La2RhN3 (space group Immm, no. 71), (001) slab, N-terminated, with La beneath by DFT (r2SCAN) → surface energy 1.18 J/m2
Sr2ZnZrS5 (space group Cmc21, no. 36) by DFT (r2SCAN) → vibrational free energy (50 K) 34 meV/atom, vibrational free energy (100 K) 30 meV/atom, vibrational free energy (200 K) 12 meV/atom, vibrational free energy (298 K) -17 meV/atom, vibrational free energy (600 K) -146 meV/atom, vibrational free energy (1000 K) -378 meV/atom
Sc2PdAl (space group P4/mmm, no. 123) by DFT (r2SCAN) → reflectance (450 nm) 42 %, reflectance (550 nm) 49 %, reflectance (633 nm) 50 %, reflectance (650 nm) 51 %
BaNiO2 (space group Cmcm, no. 63), oxygen vacancy (VO) by r2SCAN with HSE06 band edges → zero phonon line (electron capture at charge +1) 1.43 eV, relaxation energy (electron capture at charge +1) 0.39 eV, emission peak if radiative (electron capture at charge +1) 1.04 eV, emission width at 300 K (electron capture at charge +1) 0.33 eV
Ti2AsSe2 (space group R-3m, no. 166) by r2SCAN+rVV10 → states at the Fermi level 0.50 per eV per atom
ZrNbMo (space group P3m1, no. 156) by hybrid DFT (HSE06) → computed band gap 0.00 eV
Si2N2O (space group Cmc21), vacancy of O next to a vacancy of O by hybrid DFT (HSE06) (remark: v_O–v_O(+4) may not be converged) → net spin moment (charge +4) 0 μB
Zr4Fe7Ge6 (space group Im-3m), +4.5% biaxial strain in the (001) plane by DFT-PBEsol (remark: doubtful) → computed band gap 0.00 eV
Zr3NiAu2Zn3 (space group P-62m, no. 189) by DFT (r2SCAN) → width of hyperbolic range 0.00 eV, mean interband ε2 from 800 to 2500 nm 36
ZrWFe4 (space group F-43m) by DFT (r2SCAN) → reflectance (450 nm) 59 %, reflectance (550 nm) 60 %, reflectance (633 nm) 60 %, reflectance (650 nm) 61 %
KGeTaS5 (space group P-1, no. 2) by DFT (r2SCAN) → elastic constant (C45) -0.4 GPa, elastic constant (C46) -2.2 GPa, elastic constant (C56) 0.1 GPa
Ag2GaAlSe4 (space group I-4, no. 82), selenium vacancy (VSe) by r2SCAN+rVV10 with HSE06 band edges → transition level above valence band (+2/0) 0.40 eV, transition level below conduction band (+2/0) 1.48 eV, transition level above valence band (0/-1) 1.47 eV, transition level below conduction band (0/-1) 0.41 eV
CuMg7O8 (space group P4/mmm) by DFT (r2SCAN) → mean Bader basin volume (Cu) 8.7 Å³, mean Bader basin volume (Mg) 4.5 Å³, mean Bader basin volume (O) 13.6 Å³
Rb2HfO2(OH)2 (space group C2/m, no. 12) by r2SCAN + spin-orbit coupling → valence spin splitting 0.00 meV, valence spin splitting coefficient α 0.00 eV Å, conduction spin splitting 0.00 meV, conduction spin splitting coefficient α 0.00 eV Å
C2/m CuAl (001) deposited on Pnma Sb2Se3 (100) by r2SCAN+rVV10 (remark: this method failed a lab check: work of separation) → work of separation 0.98 J/m²
V3Mo2Cr2 (space group C2/m, no. 12) by DFT (r2SCAN) → net magnetic moment 0.00 μB/atom
GdZnSbO (space group P4/nmm, no. 129) by DFT (r2SCAN) → strain at the best match to Ge(001) that keeps its symmetry 2.1 %, strain at the best simple match to Ge(001) that keeps its symmetry 2.1 %, strain at the best simple match to Ge(001) 2.1 %
Heusler Ni2HfGa by DFT (r2SCAN) → states at the Fermi level 0.68 per eV per atom
Mg3ZnO4 (space group Cm), Li on Zn's site by r2SCAN with HSE06 band edges (remark: further charges may be stable) → unpaired electrons (charge 0) 1, unpaired electrons (charge -1) 0.00
Cm2SeF4 (space group R-3m, no. 166) by DFT (r2SCAN) → computed band gap 3.03 eV
Li3LuAt6 (space group C2, no. 5) by r2SCAN+rVV10 → net magnetic moment 0.00 μB/atom
Ag3GeP7 (space group P21/m, no. 11) by DFT (r2SCAN) → elastic constant (C11) 144 GPa, elastic constant (C12) 52.5 GPa, elastic constant (C13) 39.7 GPa, elastic constant (C22) 142 GPa, elastic constant (C23) 32.3 GPa, elastic constant (C33) 147 GPa
Zr3Ag2 (space group I4/mmm, no. 139) by DFT (r2SCAN) → interband ε2 (0.5 eV) 72, interband ε2 (0.75 eV) 45, interband ε2 (1 eV) 25, interband ε2 (1.25 eV) 22, interband ε2 (1.5 eV) 25, interband ε2 (2 eV) 22
epsilon-HfH2 (space group I4/mmm, no. 139), p-type conduction by HSE06 + spin-orbit coupling → Seebeck coefficient at 600 K (doping 1e+18 per cm³) -10 μV/K, Seebeck coefficient at 600 K (doping 1e+19 per cm³) -10 μV/K, Seebeck coefficient at 600 K (doping 1e+20 per cm³) -10 μV/K, Seebeck coefficient at 600 K (doping 1e+21 per cm³) -9 μV/K